Calculated properties

With r2SCAN meta-GGA, we obtain for Mg₂CdO₃ (Immm, No. 71) a cell volume of 145.9 Å³ and a number of formula units Z of 2.
With r2SCAN meta-GGA, we obtain for SnGeSi₅C₅ (Cm, No. 8) a cell volume V (24 atoms) of 403.3 Å³.
With DFT (PBEsol), we obtain for Mg₄RuAg₃ (P4/mmm, No. 123) a conventional cell volume (8 atoms) of 135.2 Å³.
With r2SCAN meta-GGA, we obtain for Cu2O (Fd-3m) a unit cell volume of 587.2 Å³ and a number of atoms in the cell of 24.
Calculations on KTlLi₄Nb₂S₈ (Pm, No. 6) with DFT (PBEsol) yield a volume of the unit cell of 423.9 Å³ and a number of atoms in the cell of 16.
Calculations on Zn₃Ir (I4/mmm, No. 139) with DFT (PBEsol) yield a unit cell volume (8 atoms) of 107.4 Å³.
With PET-OMAD-S (machine-learned potential), we obtain for InSc₂N₃ (P3m1, No. 156) a cell volume V (6 atoms) of 87.57 Å³ and a volume per atom of 14.60 Å³.
With r2SCAN+U, we obtain for LiCo₃Fe₂O₈ (R-3m, No. 166) a unit cell volume (hexagonal axes) of 396.1 Å³ and a number of atoms in the cell of 42.
With DFT (PBEsol), we obtain for ilmenite NaNbO₃ a unit cell volume (hexagonal axes) of 384.0 Å³ and a number of atoms in the cell of 30.
With PET-OMat-S (machine-learned potential), we obtain for inverse Heusler Fe₂CoGe a unit-cell volume (Z = 4) of 186.8 Å³.
With r2SCAN meta-GGA, we obtain for Sr₂BN₂F (Pnma, No. 62) a unit cell volume (Z = 4) of 393.1 Å³ and a volume per atom of 16.38 Å³.
With MACE-MPA-0 (machine-learned potential), we obtain for Pb₆ZnSe₇ (R-3m, No. 166) a unit cell volume (hexagonal axes, Z = 3) of 1192 Å³ and a volume per atom of 28.37 Å³.
With r2SCAN meta-GGA, we obtain for Zr₃Bi (I-4, No. 82) a unit cell volume of 772.8 Å³ and a number of atoms in the cell of 32.
Calculations on Cu₂ZnTiS₄ (I-4, No. 82) with HSE06 hybrid DFT yield a volume of the conventional unit cell (Z = 2) of 308.0 Å³.
Calculations on La₃PrO₄Cl₄ (I4mm, No. 107) with DFT (PBE) yield a cell volume (24 atoms) of 471.3 Å³ and a volume per atom of 19.64 Å³.
Calculations on GaAlPN (Pmm2, No. 25) with DFT-LDA yield a cell volume V of 59.44 Å³ and a number of formula units Z of 1.